Ba3Gd2O7 [I4/mmm] was studied in r²SCAN, where its mean-field ordering temperature equals 386 K, its Weiss temperature equals 386 K and its magnon energy bandwidth equals 58 meV. BaCu2V2O8 [I-42d] was studied in r2SCAN+U, where its mean-field ordering temperature equals 64 K, its Weiss temperature equals -36 K and its magnon energy bandwidth equals 31 meV. Within r²SCAN, Sc6ZnSn2 [P-62m] is found to have a mean-field ordering temperature of 659 K, a Weiss temperature of 659 K and a magnon energy bandwidth of 659 meV. cubic H6 Mn1 Rb2 [Fm-3m] was studied in r²SCAN, where its mean-field ordering temperature equals 1.6 K, its Weiss temperature equals -4.9 K, its magnon energy bandwidth equals 0.56 meV and its maximum magnon propagation speed equals 0.37 km s⁻¹. Within r²SCAN, orthorhombic Ca2 Mn1 S3 [Pnma] is found to have a mean-field ordering temperature of 294 K and a Weiss temperature of -350 K. Within r²SCAN, monoclinic Ba1 Fe4 O11 Ti2 [C2/c] is found to have a mean-field ordering temperature of 727 K, a Weiss temperature of -807 K and a magnon energy bandwidth of 91 meV. Within r²SCAN, monoclinic Fe1 Na3 S3 [P2₁/c] is found to have a mean-field ordering temperature of 712 K, a Weiss temperature of -750 K, a magnon energy bandwidth of 25 meV and a maximum magnon propagation speed of 12 km s⁻¹. Within r²SCAN, monoclinic Ca1 Cu1 O3 Sr1 [C2/m] is found to have a mean-field ordering temperature of 476 K, a Weiss temperature of -360 K, a magnon energy bandwidth of 479 meV and a maximum magnon propagation speed of 280 km s⁻¹.